First-principles data

[HSE06 hybrid DFT] Sc3Al2AgSe8 [R3m]: conventional cell volume (hexagonal axes, 42 atoms) = 1003 Å³
[PET-OMat-S (machine-learned potential)] AuCo₃In₄ [P3m1, no. 156]: conventional cell volume (Z = 1) = 149.4 Å³
[r2SCAN+U] CsFe(SO4)2 [P-3m1]: conventional cell volume = 196.2 Å³, number of atoms in the cell = 12
[DFT (PBE)] CsCl-type MgRh [Pm3̄m, no. 221]: conventional cell volume = 30.53 Å³, number of atoms in the cell = 2